First-principles data

InSb₃O₆ [C2, monoclinic] by r²SCAN+rVV10 → net magnetic moment μ 0.00 Bohr magnetons per atom
Al₂Ir₃Sr [P6/mmm, hexagonal] by r2SCAN meta-GGA → imaginary part of the interband dielectric function at 0.5 eV 26, imaginary part of the interband dielectric function at 0.75 eV 37, imaginary part of the interband dielectric function at 1 eV 58, imaginary part of the interband dielectric function at 1.25 eV 41, imaginary part of the interband dielectric function at 1.5 eV 28, imaginary part of the interband dielectric function at 2 eV 11
KAl(SO4)2 [C2/m] by r²SCAN shifted to the HSE06 gap → real part of the refractive index for E ∥ a at 589 nm 1.55, n (E ∥ b, λ = 589 nm) 1.55, refractive index along c* at a wavelength of 589 nm 1.57 [observed: KAl(SO4)2 (P321): refractive index = 1.546 (at 589 nm, in the basal plane)]
Ca₆Ge₂NF [Fm-3m, cubic], valence-band holes by r²SCAN + SOC (remark: The undoped crystal's own electrons and holes change the coefficient by 10 μV/K or more up to 10¹⁸ per cm³ at 600 K and up to 10¹⁹ at 900 K, and the second set's often at heavier doping and lower temperature too. Those values hang on the gap, and on giving electrons and holes the same relaxation time. r2SCAN usually makes a gap too narrow. HSE06 gives these bands a gap of 0.66 eV) → Seebeck coefficient α for a doping density of 1e+18/cm³ at 300 K 344 μV K⁻¹, Seebeck coefficient α for a doping density of 1e+19/cm³ at 300 K 171 μV K⁻¹, Seebeck coefficient α for a doping density of 1e+20/cm³ at 300 K 74 μV K⁻¹, Seebeck coefficient α for a doping density of 1e+21/cm³ at 300 K 26 μV K⁻¹
antifluorite potassium hexabromoiridate(IV) by r²SCAN+rVV10 → K0 21 GPa
CuSrSeF [P4/nmm, tetragonal], ε = +2% along [110], all other strain components zero by r2SCAN meta-GGA → energy relative to the unstrained structure 2.211 meV/atom, uniaxial stress (+ tensile, − compressive) 1.902 GPa
CuCdAlTe3 [Cm], Si on Al's site by r²SCAN+rVV10 with HSE06 band edges (remark: further charges may be stable) → no-phonon line energy for hole trapping by the defect in charge state -1 0.93 eV, reorganisation energy λ for hole capture by a centre of charge -1 0.49 eV, PL peak position for radiative hole capture by the -1 charge state 0.44 eV, photoluminescence linewidth at 300 K for recombination of a valence-band hole with the defect in charge state -1 0.38 eV
Pb₉Sn₂Si [P3m1, trigonal] by HSE06 hybrid DFT → calculated band gap Eg 0.00 eV